Cu2Al2Te3Se (space group C2) by r2SCAN + SOC → ratio of electrical conductivity to relaxation time at 900 K without doping 0.00098 ×10¹⁸ per Ω m s
LaBi (space group Fm-3m) by r2SCAN + SOC (remark: The undoped crystal's own electrons and holes change the coefficient by 10 μV/K or more up to 10²⁰ per cm³ at 300 K, up to 10²⁰ at 600 K and up to 10²¹ at 900 K, and the second set's often at heavier doping and lower temperature too. Those values, of which some even have their sign reversed, hang on the overlap, and on giving electrons and holes the same relaxation time. r2SCAN can close a real gap. HSE06 gives these bands no gap) → ratio of electrical conductivity to relaxation time at 300 K without doping 54 ×10¹⁸ per Ω m s, ratio of electrical conductivity to relaxation time at 600 K without doping 55 ×10¹⁸ per Ω m s, ratio of electrical conductivity to relaxation time at 900 K without doping 59 ×10¹⁸ per Ω m s
BaAg2GeSeS3 (space group Cm) by r2SCAN + SOC (remark: The undoped crystal's own electrons and holes change the coefficient by 10 μV/K or more up to 10¹⁸ per cm³ at 900 K, and the second set's often at heavier doping and lower temperature too. Those values hang on the gap, and on giving electrons and holes the same relaxation time. r2SCAN usually makes a gap too narrow. HSE06 gives these bands a gap of 1.44 eV) → conductivity-to-relaxation-time ratio (undoped, most conductive direction, 600 K) 0.00081 ×10¹⁸ per Ω m s, conductivity-to-relaxation-time ratio (undoped, most conductive direction, 900 K) 0.023 ×10¹⁸ per Ω m s, second-largest eigenvalue of the σ/τ tensor at zero doping and 600 K 0.00078 ×10¹⁸ per Ω m s, second-largest eigenvalue of the σ/τ tensor at zero doping and 900 K 0.022 ×10¹⁸ per Ω m s, undoped electrical conductivity over relaxation time along the third principal axis at 600 K 0.00045 ×10¹⁸ per Ω m s, undoped electrical conductivity over relaxation time along the third principal axis at 900 K 0.013 ×10¹⁸ per Ω m s
LaAuSn (space group P6_3mc) by r2SCAN + SOC (remark: The undoped crystal's own electrons and holes change the coefficient by 10 μV/K or more up to 10²⁰ per cm³ at 300 K, up to 10²⁰ at 600 K and up to 10²⁰ at 900 K, and the second set's often at heavier doping and lower temperature too. Those values, of which some even have their sign reversed, hang on the overlap, and on giving electrons and holes the same relaxation time. r2SCAN can close a real gap) → ratio of a-axis electrical conductivity to relaxation time at 300 K without doping 17 ×10¹⁸ per Ω m s, ratio of a-axis electrical conductivity to relaxation time at 600 K without doping 21 ×10¹⁸ per Ω m s, ratio of a-axis electrical conductivity to relaxation time at 900 K without doping 27 ×10¹⁸ per Ω m s, intrinsic c-axis conductivity per unit relaxation time (σc/τ) at T = 300 K 6.2 ×10¹⁸ per Ω m s, intrinsic c-axis conductivity per unit relaxation time (σc/τ) at T = 600 K 11 ×10¹⁸ per Ω m s, intrinsic c-axis conductivity per unit relaxation time (σc/τ) at T = 900 K 18 ×10¹⁸ per Ω m s
Al2SiS (space group I-42d) by HSE06 + SOC → ratio of electrical conductivity to relaxation time at 900 K without doping 0.00026 ×10¹⁸ per Ω m s
wurtzite BAs (space group P6_3mc) by HSE06 + SOC → ratio of electrical conductivity to relaxation time at 900 K without doping 0.00022 ×10¹⁸ per Ω m s
SrCaZnSbP (space group Cmc2_1) by r2SCAN + SOC (remark: The undoped crystal's own electrons and holes change the coefficient by 10 μV/K or more up to 10¹⁸ per cm³ at 600 K and up to 10¹⁹ at 900 K, and the second set's often at heavier doping and lower temperature too. Those values hang on the gap, and on giving electrons and holes the same relaxation time. r2SCAN usually makes a gap too narrow. HSE06 gives these bands a gap of 0.61 eV) → ratio of a-axis electrical conductivity to relaxation time at 300 K without doping 0.0060 ×10¹⁸ per Ω m s, ratio of a-axis electrical conductivity to relaxation time at 600 K without doping 0.37 ×10¹⁸ per Ω m s, ratio of a-axis electrical conductivity to relaxation time at 900 K without doping 1.8 ×10¹⁸ per Ω m s, undoped electrical conductivity over relaxation time along the b axis at 300 K 0.0012 ×10¹⁸ per Ω m s, undoped electrical conductivity over relaxation time along the b axis at 600 K 0.071 ×10¹⁸ per Ω m s, undoped electrical conductivity over relaxation time along the b axis at 900 K 0.32 ×10¹⁸ per Ω m s
Sr3SiO (space group Pnma) by HSE06 + SOC → ratio of electrical conductivity to relaxation time at 600 K without doping 0.0043 ×10¹⁸ per Ω m s, ratio of electrical conductivity to relaxation time at 900 K without doping 0.085 ×10¹⁸ per Ω m s